{"compound": "LaY", "space_group": "P4/mmm", "method": "r²SCAN", "unit cell volume (2 atoms) [Å³]": 71.80, "volume per atom [Å³]": 35.90}
{"compound": "ZnCdMgS3", "space_group": "No. 8", "method": "HSE06", "unit cell volume (12 atoms) [Å³]": 271.2}
{"compound": "Nb2YbO6", "space_group": "No. 123", "method": "GGA-PBEsol", "unit cell volume [Å³]": 117.7, "number of atoms in the cell": 9}
{"compound": "Sr2TiPbO6", "space_group": "Fm-3m", "method": "mBEEF", "unit cell volume [Å³]": 541.3, "number of atoms in the cell": 40}
{"compound": "Al5Zn2", "space_group": "No. 12", "method": "MACE-MPA-0 (machine-learned potential)", "unit cell volume [Å³]": 227.2, "number of formula units Z": 2}
{"compound": "Al4TlRh5", "space_group": "No. 123", "method": "HSE06", "unit cell volume [Å³]": 140.0, "number of atoms in the cell": 10, "volume per atom [Å³]": 14.00}
{"compound": "Nb3Ru", "space_group": "P4/mmm", "method": "r²SCAN", "unit cell volume (Z = 1) [Å³]": 66.84}
{"compound": "ZrSn2S2Se4", "space_group": "P3m1", "method": "LDA", "unit cell volume [Å³]": 209.3, "number of formula units Z": 1, "volume per atom [Å³]": 23.25}
{"compound": "YCdSn", "space_group": "I4/mmm", "method": "r²SCAN", "unit cell volume (12 atoms) [Å³]": 304.6}
{"compound": "bcc W", "method": "GGA-PBEsol", "unit cell volume [Å³]": 31.35, "number of atoms in the cell": 2, "volume per atom [Å³]": 15.68}
{"compound": "Bi4Sb2Te9", "space_group": "No. 8", "method": "GFN1-xTB (tight binding)", "unit cell volume (30 atoms) [Å³]": 903.5}
{"compound": "In4PdCe", "space_group": "No. 63", "method": "r²SCAN", "unit cell volume [Å³]": 571.0, "number of atoms in the cell": 24}
{"compound": "tetragonal FeSi2", "method": "r²SCAN", "unit cell volume (Z = 1) [Å³]": 36.67}
{"compound": "CsPmCdSe3", "space_group": "Cmcm", "method": "r2SCAN+rVV10", "unit cell volume [Å³]": 770.2, "number of atoms in the cell": 24, "volume per atom [Å³]": 32.09}
{"compound": "chalcopyrite CuBS2", "method": "LDA", "unit cell volume (16 atoms) [Å³]": 216.1}
{"compound": "Al2CdTe4", "space_group": "No. 125", "method": "MACE-MPA-0 (machine-learned potential)", "unit cell volume (14 atoms) [Å³]": 435.5, "volume per atom [Å³]": 31.11}